Simulation summary

According to r2SCAN+rVV10, C20H14I2N4O2 (space group P-1, #2) has an average net Bader charge per C atom of 0.24 e, an average net Bader charge per O atom of -1.25 e, an average net Bader charge per N atom of -1.31 e and an average net Bader charge per I atom of 0.50 e.
According to r2SCAN, Li3ReH8 (space group I-42m, #121) has an average net Bader charge per Li atom of 0.90 e, an average net Bader charge per Re atom of 0.96 e and an average net Bader charge per H atom of -0.46 e.